First-principles data

r²SCAN run on Rh-Co-Al-Ga compound Rh₂Co₄AlGa₅ [I4/mmm] finished: lowest zone-center optical phonon frequency (negative if imaginary) = 108.4 1/cm
r²SCAN run on Rh-Pd-Al compound Rh₃PdAl₄ [P4/mmm] finished: density of states at the Fermi energy = 0.31 per eV per atom
r²SCAN+U run on cadmium nickel fluoride CdNiF₄ [Cmmm] finished: NN Ni–F separation = 1.98 Å, NN Cd–F separation = 2.21 Å
M11-L run on YIrAgAl5 [C2/m], +2% uniaxial strain along [010] finished: density of states within about 0.4 eV of the Fermi energy = 0.331 states/eV per atom